Computed values

Task: estimate the r2SCAN+rVV10 result for AuGeTe (Pca2₁, orthorhombic).
Answer: unit-cell volume (12 atoms) 278.0 Å³ and volume per atom 23.17 Å³

Q: What does DFT-PBEsol give for Al₃P₂As (P3m1, trigonal)?
A: The unit-cell volume is 127.5 Å³ and the number of atoms in the cell is 6.

Task: estimate the rev-vdW-DF2 result for ReMoS₄ (Pm, monoclinic).
Answer: unit-cell volume (Z = 1) 106.8 Å³

Q: What does rev-vdW-DF2 give for Sn2Re2Se5Te3 (P3m1)?
A: The unit-cell volume is 300.6 Å³ and the number of atoms in the cell is 12.